First-principles data

When BeCs2Se2 (space group Cmmm) is calculated with r2SCAN+rVV10, the per-atom electron population of the occupied Cs(5p) states is 5.9, the normalized first moment of the occupied Cs 5p projected density of states about the VBM is -8.10 eV, the per-atom electron population of the occupied Se(4p) states is 4.9 and the normalized first moment of the occupied Se 4p projected density of states about the VBM is -1.20 eV.
When Ga2AuLiTe4 (space group I-4) is calculated with r2SCAN+rVV10 shifted to the HSE06 gap, the calculated onset energy in excess of the band gap E_g is 0.08 eV, the direct absorption edge (α = 10 μm⁻¹) is 2.27 eV, the α_dir(589 nm) is 5.9 per μm and the ideal solar cell efficiency for a 0.5 μm thick absorber with direct absorption only is 29.0 %.
We ran r2SCAN+rVV10 on Ti2AsPo2 (space group R-3m) and found that its ΔH_f is -0.78 eV/atom.
We ran r2SCAN+rVV10 on CuTeSe3 (space group P-1) and found that its V_zz(Cu) is 5.10 ×10²¹ V/m², its Cu quadrupolar asymmetry parameter η_Q is 0.91, its modulus of the copper nuclear quadrupole coupling e²Qq/h is 27.1 MHz, its Cu NQR frequency ν_NQR (highest line) is 15.3 MHz, its V_zz(Te) is 28.3 ×10²¹ V/m² and its Te quadrupolar asymmetry parameter η_Q is 0.67.
We ran GGA-PBEsol on In2Gd (space group P6/mmm) and found that its cell length a is 4.951 Å, its lattice parameter c is 3.495 Å, its crystallographic density D_x is 8.660 g/cm3 and its average nearest-neighbor distance is 3.022 Å.
We ran r2SCAN meta-GGA on BaIrZn3 (space group Pm-3m) and found that its Im ε_inter at ħω = 3 eV is 7.9 and its Im ε_inter at ħω = 5 eV is 8.2.
When VZnO3 (space group C2/c) is calculated with r2SCAN+U, the V_zz(Zn) is -3.24 ×10²¹ V/m², the Zn quadrupolar asymmetry parameter η_Q is 0.19, the modulus of the zinc nuclear quadrupole coupling e²Qq/h is 9.56 MHz and the Zn NQR frequency ν_NQR (highest line) is 2.85 MHz.
We ran r2SCAN meta-GGA on the (110) surface of InHf2B2 (space group Cmmm) (6.1-Å-thick slab) and found that its density of states within about 0.2 eV of the Fermi energy is 0.460 states/eV per atom.